DFT results

- orthorhombic CsO (010) grown on hexagonal MoSe₂ (0001): r2SCAN+rVV10 work of separation 0.382 J/m², shortest distance across 3.24 Å, interface dipole -1.82 eV
- cubic CdS (110) grown on orthorhombic OsSb₂ (010): r2SCAN+rVV10 work of separation 0.986 J/m², shortest distance across 2.55 Å, interface dipole 0.0700 eV
- I41/amd Sn(110) on P-4m2 Si3Ge(210) [diamond structure (310)]: r2SCAN+rVV10 (remark: this method failed a lab check: work of separation) work of separation 1.58 J/m²
- hexagonal WC (101̄1) grown on hexagonal Zr₅Si₃ (101̄0): r2SCAN+rVV10 work of separation 4.09 J/m², shortest distance across 2.43 Å, contact potential 0.614 eV
- tetragonal ZnSiAs₂ (100) grown on tetragonal BaCu₂O₂ (001): r2SCAN+rVV10 work of separation 1.05 J/m², shortest distance across 1.86 Å, interface dipole 1.94 eV
- hexagonal BeO (101̄0) grown on tetragonal BaO₂ (001): r2SCAN+rVV10 work of separation 0.531 J/m², shortest distance across 1.65 Å, interface dipole 1.02 eV
- hexagonal Zr (0001) grown on hexagonal Nb₂AlC (0001), fit 2: r2SCAN+rVV10 work of separation 4.74 J/m², shortest distance across 3.06 Å, contact potential -0.380 eV
- cubic ZrCoBi (110) grown on monoclinic ZrS₃ (001): r2SCAN+rVV10 work of separation 1.24 J/m², shortest distance across 2.29 Å, interface dipole -1.05 eV
- cubic NiAl (110) grown on cubic Fe (110): r2SCAN+rVV10 work of separation 4.65 J/m², shortest distance across 2.51 Å, contact potential -0.134 eV
- tetragonal BaSrTi₂O₆ (110) [perovskite (100)] grown on tetragonal Pb₂ZrTiO₆ (110) [perovskite (100)]: r2SCAN+rVV10 work of separation 2.66 J/m², shortest distance across 1.96 Å, interface dipole -2.09 eV
- Mg (0001)/Mg-terminated MgB₂ (0001) (aluminium diboride structure): r2SCAN+rVV10 work of separation 1.50 J/m², work of adhesion (at most twice the metal's surface energy) 1.33 J/m², contact angle 0 degrees, spacing 2.72 Å
- cubic PbS (111) grown on monoclinic Bi₂Se₃O₁₀ (100): r2SCAN+rVV10 work of separation 0.24 J/m², shortest distance across 2.84 Å, interface dipole -0.78 eV
- TiO₂ (110) [P4₂/mnm] grown on tetragonal CuBS₂ (101): r2SCAN+rVV10 work of separation 0.469 J/m², shortest distance across 1.98 Å, interface dipole 0.278 eV
- hexagonal NbAu₂ (112̄0) grown on trigonal MgO₂H₂ (0001), fit 2: r2SCAN+rVV10 (remark: this method failed a lab check: work of separation) work of separation 0.788 J/m²
- cubic PbS (100) grown on orthorhombic Rb₂S₅ (001): r2SCAN+rVV10 work of separation 0.34 J/m², shortest distance across 3.24 Å, interface dipole 0.41 eV
- Y (0001)/B-terminated HfB₂ (0001) (aluminium diboride structure): r2SCAN+rVV10 work of separation 5.31 J/m², work of adhesion (at most twice the metal's surface energy) 2.42 J/m², contact angle 0 degrees, spacing 1.90 Å
- hexagonal VB₂ (101̄1) grown on tetragonal KN₃ (112): r2SCAN+rVV10 (remark: this method failed a lab check: work of separation) work of separation 0.52 J/m²
- Cu (001)/BaSO₄ (100) (baryte structure): r2SCAN+rVV10 (remark: this method failed a lab check: a work of adhesion's change between two substrates) work of separation 0.52 J/m², work of adhesion (at most twice the metal's surface energy) 0.52 J/m², contact angle 138 degrees
- tetragonal Sn (101) grown on monoclinic Y₂SiO₅ (201̄): r2SCAN+rVV10 (remark: this method failed a lab check: work of separation) work of separation 0.63 J/m²
- Ni (111)/Zr-terminated SrZrO₃ (101) (orthorhombic perovskite structure): r2SCAN+rVV10 (remark: this method failed a lab check: a work of adhesion's change between two substrates) work of separation 1.54 J/m², work of adhesion (at most twice the metal's surface energy) 1.54 J/m², contact angle 112 degrees
- cubic YPd₃ (111) grown on hexagonal Ti₂AlN (0001): r2SCAN+rVV10 work of separation 4.35 J/m², shortest distance across 2.71 Å, contact potential -0.75 eV
- hexagonal BeO (101̄0) grown on cubic CaTe (100), fit 2: r2SCAN+rVV10 work of separation 1.01 J/m², shortest distance across 2.41 Å, interface dipole -0.281 eV
- Pt (001)/TeO₂ (101) (paratellurite structure): r2SCAN+rVV10 (remark: this method failed a lab check: a work of adhesion's change between two substrates) work of separation 1.01 J/m², work of adhesion (at most twice the metal's surface energy) 1.01 J/m², contact angle 127 degrees
- hexagonal NbSi₂ (101̄0) grown on tetragonal TiAl₃ (101): r2SCAN+rVV10 work of separation 3.32 J/m², shortest distance across 2.43 Å, contact potential -0.89 eV